First-principles data

compound; symmetry; functional; result
AlTa3; No. 223; r²SCAN; "density of states at the Fermi level with spin-orbit coupling 1.37 per eV per atom; atomisation energy per atom including spin-orbit effects 6.69 eV atom⁻¹"
Cu8Sn4Sr3; No. 186; r²SCAN; density of states at the Fermi level with spin-orbit coupling 0.36 per eV per atom
GeS3Te2Y6; No. 12; r²SCAN; density of states at the Fermi level with spin-orbit coupling 0.36 per eV per atom
AuGa2Se4; No. 111; r2SCAN+rVV10; density of states at the Fermi level with spin-orbit coupling 0.50 per eV per atom
Ir4LaZn; No. 187; r²SCAN; "density of states at the Fermi level with spin-orbit coupling 0.77 per eV per atom; atomisation energy per atom including spin-orbit effects 5.65 eV atom⁻¹"
Ca2Cu3PtSn4; No. 115; r²SCAN; density of states at the Fermi level with spin-orbit coupling 0.41 per eV per atom
Ga4LaPt2Rh; No. 166; r²SCAN; density of states at the Fermi level with spin-orbit coupling 0.33 per eV per atom
Co4Hf3Mg; No. 166; r²SCAN; "density of states at the Fermi level with spin-orbit coupling 0.34 per eV per atom; atomisation energy per atom including spin-orbit effects 5.10 eV atom⁻¹"
Sc2HfZr; R3m; r²SCAN; "density of states at the Fermi level with spin-orbit coupling 1.23 per eV per atom; atomisation energy per atom including spin-orbit effects 4.84 eV atom⁻¹"
FrAgTl; P21/m; r²SCAN; density of states at the Fermi level with spin-orbit coupling 0.41 per eV per atom
Fe3Pt4Ga; Pmmm; r²SCAN; density of states at the Fermi level with spin-orbit coupling 0.49 per eV per atom
O8Pa3Yb; No. 221; r²SCAN; density of states at the Fermi level with spin-orbit coupling 0.87 per eV per atom
SrAu9In2; R-3m; r²SCAN; density of states at the Fermi level with spin-orbit coupling 0.32 per eV per atom
Fe2WAl; Fm-3m; r²SCAN; "density of states at the Fermi level with spin-orbit coupling 0.36 per eV per atom; atomisation energy per atom including spin-orbit effects 5.20 eV atom⁻¹"
Y5Sn; Cmmm; r²SCAN; density of states at the Fermi level with spin-orbit coupling 0.97 per eV per atom
AlAu6Zn2; No. 12; r²SCAN; density of states at the Fermi level with spin-orbit coupling 0.20 per eV per atom
BiGeSr; No. 63; r2SCAN+rVV10; density of states at the Fermi level with spin-orbit coupling 0.40 per eV per atom
Sr2Au6Ga3; R-3c; r²SCAN; density of states at the Fermi level with spin-orbit coupling 0.29 per eV per atom
Au5Mg6Pt; No. 71; r²SCAN; density of states at the Fermi level with spin-orbit coupling 0.30 per eV per atom
BaPt4Si4; I4/m; r²SCAN; density of states at the Fermi level with spin-orbit coupling 0.22 per eV per atom
ScHf2Pt2; P4/mbm; r²SCAN; "density of states at the Fermi level with spin-orbit coupling 0.78 per eV per atom; atomisation energy per atom including spin-orbit effects 6.26 eV atom⁻¹"
F12NiRh3Tl2; No. 166; r2SCAN+U; density of states at the Fermi level with spin-orbit coupling 0.23 per eV per atom
Ni2SbSn; No. 187; r²SCAN; density of states at the Fermi level with spin-orbit coupling 0.49 per eV per atom
Am2Cs2KO14Si4; No. 65; r²SCAN; density of states at the Fermi level with spin-orbit coupling 0.00 per eV per atom
Ca2IrN2Pt; No. 47; r²SCAN; "density of states at the Fermi level with spin-orbit coupling 0.28 per eV per atom; atomisation energy per atom including spin-orbit effects 5.01 eV atom⁻¹"
ScSn2Zr; No. 13; r²SCAN; density of states at the Fermi level with spin-orbit coupling 0.30 per eV per atom
Er5Pt3; No. 193; r²SCAN; density of states at the Fermi level with spin-orbit coupling 0.79 per eV per atom
Au2Ba8GaRh; No. 65; r²SCAN; density of states at the Fermi level with spin-orbit coupling 0.81 per eV per atom
Co5NiTe12; No. 12; r2SCAN+rVV10; density of states at the Fermi level with spin-orbit coupling 0.41 per eV per atom
GeNiTa2; No. 11; r²SCAN; density of states at the Fermi level with spin-orbit coupling 0.70 per eV per atom
AgAu6Ge; P4/mmm; r²SCAN; density of states at the Fermi level with spin-orbit coupling 0.33 per eV per atom
Ta3Nb2W3; Immm; r²SCAN; "density of states at the Fermi level with spin-orbit coupling 0.86 per eV per atom; atomisation energy per atom including spin-orbit effects 7.29 eV atom⁻¹"